Computed values

ZrNiRhPt (Pmmm) by r²SCAN -> unscreened Drude plasma frequency ħω_p 4.33 eV, smallest principal Drude plasma energy ħω_p 3.90 eV, energy of the lowest-lying plasmon 13.57 eV, opaque-surface solar absorptance α_sol 44 %, visible light transmission (VLT) through a 10 nm film 10 %, bandwidth of hyperbolic dispersion 0.00 eV